Computed values

## Rb$_2$BiCl$_4$F (Cmcm)
r2SCAN+rVV10 results
unit cell volume: 996.2 Å³
number of formula units Z: 4

## intermetallic ThRhBi (F$\bar{4}$3m)
r2SCAN+rVV10 results
unit cell volume (12 atoms): 309.5 Å³